First-principles data

## Mo2Ru4Si5Ta (I4/mmm)
PET-OMAD-S (machine-learned potential) results
conventional cell volume: 318.9 Å³
number of formula units Z: 2

## AsCo8P3 (Pm)
PET-OMat-S (machine-learned potential) results
volume of the conventional unit cell: 132.8 Å³
number of formula units Z: 1
volume per atom: 11.07 Å³

## CuKPRb (P2_1/m)
r2SCAN meta-GGA results
unit cell volume: 220.6 Å³
number of formula units Z: 2
volume per atom: 27.57 Å³

## Cd4S3SeTe2Zn2 (C2)
MACE-MPA-0 (machine-learned potential) results
unit cell volume: 665.4 Å³
number of formula units Z: 2
volume per atom: 27.73 Å³

## Nb3W6Mo2 (C2/m)
DFT (PBEsol) results
cell volume V (Z = 2): 352.5 Å³

## AgPd3 (I4/mmm)
MACE-MPA-0 (machine-learned potential) results
unit cell volume: 128.5 Å³
number of atoms in the cell: 8
volume per atom: 16.06 Å³

## Pb3ZnSTe3 (R3m)
DFT (PBEsol) results
volume of the unit cell (hexagonal axes, 24 atoms): 882.4 Å³

## Ba2NiO6W (R-3m)
r2SCAN meta-GGA results
conventional cell volume (hexagonal axes, Z = 6): 822.6 Å³
volume per atom: 13.71 Å³

## AsRu4S4Sb3 (P1)
r2SCAN meta-GGA results
unit cell volume (Z = 1): 216.5 Å³

## BaSSrTe (R3m)
DFT (PBEsol) results
unit cell volume (hexagonal axes): 404.0 Å³
number of atoms in the cell: 12
volume per atom: 33.67 Å³

## N5NbTi4 (C2/m)
DFT (PBE) results
volume of the conventional unit cell: 196.9 Å³
number of atoms in the cell: 20

## BiBrMnO2 (P4mm)
r2SCAN+rVV10 results
volume of the conventional unit cell: 97.55 Å³
number of formula units Z: 1

## Bi2Fe2O12Pb2TiZr (C2)
MACE-MPA-0 (machine-learned potential) results
remark: not the ground state
volume of the unit cell: 590.7 Å³
number of formula units Z: 2

## AlLaSe2 (Pm)
HSE06 hybrid DFT results
cell volume V: 98.53 Å³
number of atoms in the cell: 4

## TaPt3 (P63/mmc)
DFT (PBE) results
unit cell volume: 127.4 Å³
number of atoms in the cell: 8

## Pb2S3Sn2Te (Cm)
DFT-LDA results
unit cell volume: 410.2 Å³
number of atoms in the cell: 16

## ordered Ba0.5Sr0.5Zn5 (Pmmm)
r2SCAN meta-GGA results
unit cell volume (12 atoms): 227.3 Å³

## AlAs2In5Sb4 (P3m1)
r2SCAN meta-GGA results
unit cell volume (12 atoms): 383.6 Å³

## MgSeSnTe (R3m)
DFT-LDA results
volume of the conventional unit cell (hexagonal axes, Z = 3): 311.1 Å³
volume per atom: 25.93 Å³

## CSi12Sn3 (Fmm2)
DFT (PBEsol) results
unit cell volume: 1319 Å³
number of atoms in the cell: 64

## PdRu5Y6 (Immm)
r2SCAN meta-GGA results
unit cell volume (24 atoms): 474.5 Å³

## ilmenite-type NaNbO3 (R-3)
rev-vdW-DF2 results
unit cell volume (hexagonal axes): 387.6 Å³
number of formula units Z: 6

## SnO (Pmn21)
DFT-LDA results
cell volume V: 69.09 Å³
number of formula units Z: 2

## CuSiZn (F-43m)
SevenNet-l3i5 (machine-learned potential) results
volume of the conventional unit cell: 185.8 Å³
number of formula units Z: 4